DFT results

Formula & Space group & System & Theory & Remark & CBM effective mass [m_e] \\
\hline
orthorhombic GaAlSe$_3$ & #36 & - & BEEF-vdW & doubtful: it relaxed to a cell whose proportions differ from the given one's by over 8% & 0.21 \\
monoclinic KSbS & #11 & - & GGA-PBEsol & doubtful & 0.20 \\
M'-YTaO$_4$ & #13 & +3.6% shear strain between [010] and [001] & GGA-PBEsol & - & 1.65 \\
rhombohedral PbHfS$_3$ & #161 & -1.6% biaxial strain in the (0001) plane & r²SCAN & - & 0.41 \\
tetragonal CuZnHgBSe$_4$ & #82 & - & GGA-PBEsol & doubtful: the gap is so narrow that the bands may be inverted & 0.05 \\
Hf7ZrO16 & P-1 & - & r²SCAN & - & 1.80 \\
monoclinic Zn$_3$Co$_2$Al$_4$O$_{12}$ & #12 & - & r2SCAN+U & - & 1.20 \\
tetragonal Tl$_2$TiBrCl$_5$ & #107 & - & r2SCAN+rVV10 & - & 2.20 \\
monoclinic Tl$_2$BiPuS$_4$ & #10 & - & r2SCAN+rVV10 & - & 0.35 \\
orthorhombic Cu$_3$ClI$_2$ & #44 & - & DFT-LDA & - & 0.16 \\
C14H24N2O16S2 & P-1 & - & r2SCAN+rVV10 & - & 36.00 \\
Ag3Mg2BiO6 & C2/m & - & GGA-PBEsol & doubtful: the gap is so narrow that the bands may be inverted & 0.49 \\
monoclinic SrCuInTe$_3$ & #11 & - & r2SCAN+rVV10 & - & 0.44 \\
RbLiWO4 & P31c & - & GGA-PBEsol & - & 0.62 \\
UO2Br2 & Pnma & - & r²SCAN & - & 28.00 \\
monoclinic Mn$_6$O$_{11}$F & #8 & - & r2SCAN+U & - & 0.74 \\
KClF2 & P63/mmc & - & mBJ & - & 2.89 \\
orthorhombic TlHBr & #71 & - & AM05 & doubtful & 0.57 \\
rhombohedral BaCa$_6$O(AsO$_4$)$_4$ & #166 & - & r²SCAN & - & 0.50 \\
Tl2ZrBr6 & C2/m & - & GLLB-SC & doubtful & 1.77 \\
orthorhombic Ba(OCN)I & #62 & - & r²SCAN & - & 0.83 \\
hexagonal CaCdNH & #186 & - & GGA-PBEsol & - & 0.23 \\
tetragonal Na$_2$ZnSiS$_4$ & #82 & at 2 GPa & r²SCAN & - & 0.31 \\
monoclinic HgTl$_2$SnBr$_4$ & #12 & - & r²SCAN & - & 0.31 \\